{"formula": "Al2GaSb3", "sg": "Cc", "xc": "r2SCAN+rVV10", "shear modulus [GPa]": 32.9, "Young's modulus [GPa]": 82.9, "Poisson ratio": 0.26, "density [g/cm³]": 4.68, "hydrostatic bulk modulus [GPa]": 57.0, "universal anisotropy index": 0.44}
{"formula": "La2SeS2", "sg": "Cmc2_1", "xc": "r2SCAN+rVV10", "shear modulus [GPa]": 33.6, "Young's modulus [GPa]": 87.4, "Poisson ratio": 0.30, "density [g/cm³]": 5.41, "hydrostatic bulk modulus [GPa]": 72.4, "universal anisotropy index": 0.12}